Simulation summary

At the DFT-r2SCAN level, Al2Au2Y [P4/nmm, #129] shows a bare plasma frequency ω_pl of 5.53 eV, a Fermi velocity v_F (rms) of 7.47 ×10⁵ m/s, a ρ_0λ product of 12.6 ×10⁻¹⁶ Ω m², a plasma frequency along the direction where it is lowest of 4.59 eV, a Drude plasma energy (maximum over directions) of 5.94 eV and a resistivity scaling figure of merit ρλ for the best axis of 10.9 ×10⁻¹⁶ Ω m².

According to DFT-r2SCAN, BiSc6Se5 [C2/m, #12] has a bare plasma frequency ω_pl of 3.36 eV, a Fermi velocity v_F (rms) of 4.15 ×10⁵ m/s, a ρ_0λ product of 19.2 ×10⁻¹⁶ Ω m², a plasma frequency along the direction where it is lowest of 2.77 eV, a Drude plasma energy (maximum over directions) of 3.65 eV and a resistivity scaling figure of merit ρλ for the best axis of 16.9 ×10⁻¹⁶ Ω m².

At the DFT-r2SCAN level, Ag5BiCa6 [Immm, #71] shows a bare plasma frequency ω_pl of 3.55 eV, a Fermi velocity v_F (rms) of 5.07 ×10⁵ m/s, a ρ_0λ product of 21.4 ×10⁻¹⁶ Ω m², a plasma frequency along the direction where it is lowest of 2.90 eV, a Drude plasma energy (maximum over directions) of 3.89 eV and a resistivity scaling figure of merit ρλ for the best axis of 18.0 ×10⁻¹⁶ Ω m².

At the DFT-r2SCAN level, Ca2Ir4GaSi3 [P-4m2] shows a bare plasma frequency ω_pl of 4.05 eV, a Fermi velocity v_F (rms) of 5.35 ×10⁵ m/s, a ρ_0λ product of 16.7 ×10⁻¹⁶ Ω m², a plasma frequency along the direction where it is lowest of 3.03 eV, a Drude plasma energy (maximum over directions) of 4.47 eV and a resistivity scaling figure of merit ρλ for the best axis of 13.6 ×10⁻¹⁶ Ω m².

According to DFT-r2SCAN, AsTiY [I4/mmm, #139] has a bare plasma frequency ω_pl of 2.38 eV, a Fermi velocity v_F (rms) of 2.74 ×10⁵ m/s, a ρ_0λ product of 24.7 ×10⁻¹⁶ Ω m², a plasma frequency along the direction where it is lowest of 1.82 eV, a Drude plasma energy (maximum over directions) of 2.62 eV and a resistivity scaling figure of merit ρλ for the best axis of 20.6 ×10⁻¹⁶ Ω m².

According to DFT-r2SCAN, Al2PdPt4Y [I4/mmm, #139] has a bare plasma frequency ω_pl of 4.22 eV, a Fermi velocity v_F (rms) of 7.45 ×10⁵ m/s, a ρ_0λ product of 22.8 ×10⁻¹⁶ Ω m², a plasma frequency along the direction where it is lowest of 4.02 eV, a Drude plasma energy (maximum over directions) of 4.32 eV and a resistivity scaling figure of merit ρλ for the best axis of 22.3 ×10⁻¹⁶ Ω m².

At the DFT-r2SCAN level, ZrWAl [R-3m] shows a bare plasma frequency ω_pl of 2.13 eV, a Fermi velocity v_F (rms) of 2.62 ×10⁵ m/s, a ρ_0λ product of 31.2 ×10⁻¹⁶ Ω m², a plasma frequency along the direction where it is lowest of 2.02 eV, a Drude plasma energy (maximum over directions) of 2.18 eV and a resistivity scaling figure of merit ρλ for the best axis of 29.5 ×10⁻¹⁶ Ω m².

At the DFT-r2SCAN level, Ge2Pt7Sn [I4/mmm, #139] shows a bare plasma frequency ω_pl of 4.40 eV, a Fermi velocity v_F (rms) of 6.21 ×10⁵ m/s, a ρ_0λ product of 17.0 ×10⁻¹⁶ Ω m², a plasma frequency along the direction where it is lowest of 4.27 eV, a Drude plasma energy (maximum over directions) of 4.65 eV and a resistivity scaling figure of merit ρλ for the best axis of 13.8 ×10⁻¹⁶ Ω m².

At the r2SCAN+rVV10 level, CaSe4SrY2 [P2/m, #10] shows a bare plasma frequency ω_pl of 4.23 eV, a Fermi velocity v_F (rms) of 6.92 ×10⁵ m/s, a ρ_0λ product of 19.8 ×10⁻¹⁶ Ω m², a plasma frequency along the direction where it is lowest of 3.51 eV, a Drude plasma energy (maximum over directions) of 4.60 eV and a resistivity scaling figure of merit ρλ for the best axis of 17.0 ×10⁻¹⁶ Ω m².

According to r2SCAN+rVV10, Bi8Ni3Y4 [P-4m2, #115] has a bare plasma frequency ω_pl of 3.94 eV, a Fermi velocity v_F (rms) of 5.29 ×10⁵ m/s, a ρ_0λ product of 18.8 ×10⁻¹⁶ Ω m², a plasma frequency along the direction where it is lowest of 1.61 eV, a Drude plasma energy (maximum over directions) of 4.69 eV and a resistivity scaling figure of merit ρλ for the best axis of 13.5 ×10⁻¹⁶ Ω m².

At the DFT-r2SCAN level, O4ScSr2 [I4/mmm, #139] shows a bare plasma frequency ω_pl of 1.26 eV, a Fermi velocity v_F (rms) of 1.38 ×10⁵ m/s, a ρ_0λ product of 48.4 ×10⁻¹⁶ Ω m², a plasma frequency along the direction where it is lowest of 1.17 eV, a Drude plasma energy (maximum over directions) of 1.43 eV and a resistivity scaling figure of merit ρλ for the best axis of 40.9 ×10⁻¹⁶ Ω m².

According to DFT-r2SCAN, B2CY [P4_2/mbc, #135] has a bare plasma frequency ω_pl of 2.09 eV, a Fermi velocity v_F (rms) of 3.82 ×10⁵ m/s, a ρ_0λ product of 46.3 ×10⁻¹⁶ Ω m², a plasma frequency along the direction where it is lowest of 1.72 eV, a Drude plasma energy (maximum over directions) of 2.67 eV and a resistivity scaling figure of merit ρλ for the best axis of 29.6 ×10⁻¹⁶ Ω m².

At the DFT-r2SCAN level, PdScSn4 [I4/mcm, #140] shows a bare plasma frequency ω_pl of 3.70 eV, a Fermi velocity v_F (rms) of 5.57 ×10⁵ m/s, a ρ_0λ product of 21.9 ×10⁻¹⁶ Ω m², a plasma frequency along the direction where it is lowest of 3.62 eV, a Drude plasma energy (maximum over directions) of 3.84 eV and a resistivity scaling figure of merit ρλ for the best axis of 21.7 ×10⁻¹⁶ Ω m².

At the DFT-r2SCAN level, Al9Ba2Ni3 [C2/c, #15] shows a bare plasma frequency ω_pl of 2.61 eV, a Fermi velocity v_F (rms) of 4.21 ×10⁵ m/s, a ρ_0λ product of 32.4 ×10⁻¹⁶ Ω m², a plasma frequency along the direction where it is lowest of 1.64 eV, a Drude plasma energy (maximum over directions) of 2.98 eV and a resistivity scaling figure of merit ρλ for the best axis of 25.3 ×10⁻¹⁶ Ω m².

According to DFT-r2SCAN, Ni3CuZn2 [P4/mmm] has a bare plasma frequency ω_pl of 4.93 eV, a Fermi velocity v_F (rms) of 5.15 ×10⁵ m/s, a ρ_0λ product of 11.9 ×10⁻¹⁶ Ω m², a plasma frequency along the direction where it is lowest of 4.65 eV, a Drude plasma energy (maximum over directions) of 5.06 eV and a resistivity scaling figure of merit ρλ for the best axis of 10.5 ×10⁻¹⁶ Ω m².

At the DFT-r2SCAN level, Cu2FePt3 [Cmmm, #65] shows a bare plasma frequency ω_pl of 3.68 eV, a Fermi velocity v_F (rms) of 4.33 ×10⁵ m/s, a ρ_0λ product of 17.5 ×10⁻¹⁶ Ω m², a plasma frequency along the direction where it is lowest of 3.11 eV, a Drude plasma energy (maximum over directions) of 4.10 eV and a resistivity scaling figure of merit ρλ for the best axis of 14.7 ×10⁻¹⁶ Ω m².